Calculated properties

According to r2SCAN+D3(BJ), a sheet of TiS2 (space group C2/m) (1 layer) has a cleaving energy of 0.40 J/m². According to rev-vdW-DF2, a two-dimensional structure of HfSeTe (space group P-3m1) (3 layers) has a cleaving energy of 0.34 J/m². According to PET-OMat-S+D3(BJ) (machine-learned potential), a two-dimensional structure of VP₂S₆ (space group R3) (1 layer) has a cleaving energy of 0.35 J/m². At the HSE06+D3 level, a sheet of Y2O2BrI (space group P4mm) (2 layers) shows a cleaving energy of 0.19 J/m². According to rVV10, a two-dimensional structure of TaSn₄S₅Se₅ (space group Cm) (2 layers) has a cleaving energy of 0.37 J/m². According to r2SCAN+rVV10, a two-dimensional structure of SnFBr (space group P2₁/m) (1 layer) has a cleaving energy of 0.51 J/m². According to r2SCAN+D3(BJ), a two-dimensional structure of Zr₃TiS₈ (space group R-3m) (2 layers) has a cleaving energy of 0.34 J/m². At the rVV10 level, a sheet of WMo2ReSe8 (space group Pm) (3 layers) shows a cleaving energy of 0.52 J/m². According to rVV10, a two-dimensional structure of NiNb₂S₄Se₂ (space group C2/m) (2 layers) has a cleaving energy of 0.46 J/m². According to r2SCAN+D3(BJ), a two-dimensional structure of Sn₂PtS₆ (space group R-3) (2 layers) has a cleaving energy of 0.33 J/m². At the rev-vdW-DF2 level, a two-dimensional structure of tetragonal bismuth oxychloride (space group P4/nmm) (2 layers) shows a cleaving energy of 0.39 J/m². According to r2SCAN+D3(BJ), a two-dimensional structure of WMoS₃Se (space group Pmn2₁) (3 layers) has a cleaving energy of 0.50 J/m².